Within PBEsol+DMFT, the vanadium selenide VSe2 (Pbca) is found to have a maximum dynamically screened moment of a d shell in the paramagnetic state of 1.279 Bohr magnetons, a max. d-shell μ_inst of 2.160 Bohr magnetons and a quasiparticle mass enhancement factor m*/mb of 2.713.

the La-Ni-In compound LaNi5In (P63/mmc) was studied in r²SCAN, where its Bader partial charge averaged over La sites equals 1.40 e, its Bader partial charge averaged over Ni sites equals -0.33 e and its Bader partial charge averaged over In sites equals 0.23 e.